* rhombohedral Dy4Ba3O9 (space group R32): r2SCAN frequency of the most intense Raman mode 319 1/cm, average high-frequency dielectric constant ε_∞ 3.93
* triclinic Al2ZnTeSe3 (space group P1): r²SCAN+rVV10 and r²SCAN frequency of the most intense Raman mode 136 1/cm, area percentage of the strongest Raman peak 33, absolute Raman efficiency of the dominant peak 1000 ×10⁻⁹ per cm per sr, differential Raman cross section per unit volume summed over all lines 3000 ×10⁻⁹ per cm per sr, average high-frequency dielectric constant ε_∞ 6.14
* tetragonal copper(I) tetrabromoaluminate (space group P-42c): r²SCAN+rVV10 and r²SCAN frequency of the most intense Raman mode 209 1/cm, area percentage of the strongest Raman peak 36, absolute Raman efficiency of the dominant peak 230 ×10⁻⁹ per cm per sr, differential Raman cross section per unit volume summed over all lines 620 ×10⁻⁹ per cm per sr, average high-frequency dielectric constant ε_∞ 3.51
* orthorhombic InScBa2S5 (space group Cmc21): r²SCAN+rVV10 and r²SCAN frequency of the most intense Raman mode 345 1/cm, area percentage of the strongest Raman peak 10, absolute Raman efficiency of the dominant peak 290 ×10⁻⁹ per cm per sr, differential Raman cross section per unit volume summed over all lines 2800 ×10⁻⁹ per cm per sr, average high-frequency dielectric constant ε_∞ 5.54
* La3YO6 (space group R-3): r2SCAN frequency of the most intense Raman mode 284 1/cm, area percentage of the strongest Raman peak 28, absolute Raman efficiency of the dominant peak 150 ×10⁻⁹ per cm per sr, differential Raman cross section per unit volume summed over all lines 550 ×10⁻⁹ per cm per sr, average high-frequency dielectric constant ε_∞ 3.95
* rhombohedral AlCdSbTe (space group R3m): r²SCAN+rVV10 and r²SCAN frequency of the most intense Raman mode 305 1/cm, area percentage of the strongest Raman peak 48, absolute Raman efficiency of the dominant peak 770 ×10⁻⁹ per cm per sr, differential Raman cross section per unit volume summed over all lines 1600 ×10⁻⁹ per cm per sr, average high-frequency dielectric constant ε_∞ 8.96